Simulation summary

r2SCAN meta-GGA predicts that monoclinic CsNa2Be6B5O15 [C2] (300 K) has a phonon thermal conductivity of 1.7 W/(m·K), a monoisotopic lattice thermal conductivity of 1.7 W/(m·K), a polycrystalline lattice thermal conductivity (100 nm grain size) of 1.7 W/(m·K), a thermal diffusivity of the lattice of 0.81 mm²/s and a ρc_v of 2.10 MJ/(m³ K).
r2SCAN+rVV10 gives dilute Mg_Sn in alpha-tin monoxide an enthalpy of dissolution per solute atom at saturation of 1.00 eV and a ΔV of -1.4 Å³ per solute atom.
r2SCAN+rVV10 predicts that monoclinic silver zinc indium selenide AgZnInSe3 [Cm] has a 11 component of the elastic stiffness tensor in Voigt notation of 94.7 GPa, a 12 component of the elastic stiffness tensor in Voigt notation of 37.9 GPa, a 13 component of the elastic stiffness tensor in Voigt notation of 46.2 GPa, a 22 component of the elastic stiffness tensor in Voigt notation of 83.9 GPa, a 23 component of the elastic stiffness tensor in Voigt notation of 47.0 GPa and a 33 component of the elastic stiffness tensor in Voigt notation of 81.1 GPa.
DFT (PBEsol) gives triclinic calcium titanium molybdenum nitride Ca32Ti7MoN32 [P1] a G of 45 GPa and a Young modulus of 117 GPa.
r2SCAN meta-GGA gives C segregated at the SiO2/Si(001) interface on the Si site, abrupt interface model (impurity sheet density 1.69×10¹⁴ cm⁻²) (remark: energies inside the oxide are probably several eV too high; an idealized interface; this method failed its lab check) an energy change on moving from the main interface site to an interstitial site in the interior of SiO2 of 3.70 eV and a relative energy (O site in bulk-like SiO2 vs. main interface site) of 3.56 eV.
r2SCAN+rVV10 gives Tl2MnGeSe4 [I-42m] an energy separation to the next valence band of the same spin of 0.11 eV.
r2SCAN meta-GGA gives tetragonal intermetallic Hf2Ni [I4/mcm] a highest lattice vibrational frequency of 218 cm⁻¹, a centroid of the phonon DOS of 125 cm⁻¹, a Debye temperature from the mean lattice vibrational frequency of 241 K, a maximum phonon gap of 0 cm⁻¹, a zero-point energy of 23.3 meV atom⁻¹ and a constant-volume specific heat capacity at 298 K of 0.174 J g⁻¹ K⁻¹.
PET-MAD, by heating in classical dynamics gives monoclinic potassium barium niobium oxide K2Ba5Nb8O26 [C2/m] (temperature: 1600) a T_s (first symmetry-changing transition of the MD-averaged structure, universal ML potential) of 350 K.